DFT results

- TaNb3W4 [Pmmm]: r2SCAN (remark: metallic, and in good metals electrons carry most of the heat) bulk over shear modulus 3.27, longitudinal sound speed 4.84 km/s, transverse sound speed 2.26 km/s, mean sound speed 2.54 km/s, Debye temperature 295 K, minimum lattice thermal conductivity 0.79 W/(m K)
- Ag(AsF$_{6}$)F [Pnma], (011) surface plane, F-terminated, with F beneath, from the bulk band edges: r2SCAN surface electron affinity 8.7 eV
- C$_{22}$H$_{24}$CoN$_{4}$O$_{8}$ [P$\bar{1}$]: r²SCAN+rVV10 shifted to the HSE06 gap refractive index at long wavelengths 1.69, electronic permittivity 2.86, refractive index at 589 nm 1.72, birefringence at long wavelengths 0.279, birefringence at 589 nm 0.306, Abbe number 34
- SnSbSe$_{4}$ [P2/m]: r²SCAN+rVV10 plasma frequency 2.57 eV, rms Fermi velocity 4.37 ×10⁵ m/s, resistivity times mean free path 34.2 ×10⁻¹⁶ Ω m², lowest plasma frequency 1.54 eV, highest plasma frequency 3.16 eV, resistivity times mean free path along best axis 22.4 ×10⁻¹⁶ Ω m²
- chalcopyrite ZnGeP$_{2}$, substitutional Fe on the Zn site: r²SCAN with HSE06 band edges emission width at 300 K (hole capture at charge -1) 0.22 eV
- Ca$_{2}$Zn$_{5}$Ge$_{3}$ [Ibam]: r2SCAN states at the Fermi level 0.16 per eV per atom
- Na$_{3}$LaU$_{2}$N$_{6}$ [C2/m]: r2SCAN energy above hull 0.0 meV/atom, cohesive energy 5.07 eV/atom, density 6.80 g/cm³, formation energy with spin-orbit coupling -1.203 eV/atom
- Cd2SeS [P3m1]: r2SCAN electronic permittivity by r2SCAN 5.89
- Ca$_{2}$RhPd$_{3}$Ga$_{4}$ [P$\bar{4}$m2]: r2SCAN reflectance (450 nm) 58 %, reflectance (550 nm) 68 %, reflectance (633 nm) 68 %, reflectance (650 nm) 69 %
- Fe14ZnAl [P4/mmm]: r2SCAN bulk modulus 163 GPa
- 1L-SnS/Ni(111) interface: r²SCAN+rVV10 unrelaxed work of separation 1.404 J/m², spacing 2.293 Å, work function of the contact 4.997 eV, change of vacuum level on adding the sheet -1.075 eV
- MgTi$_{2}$O$_{4}$ [Fd$\bar{3}$m], +1% uniaxial strain along [001]: GFN1-xTB (tight binding) (remark: without LO-TO splitting) top optical phonon 550 cm⁻¹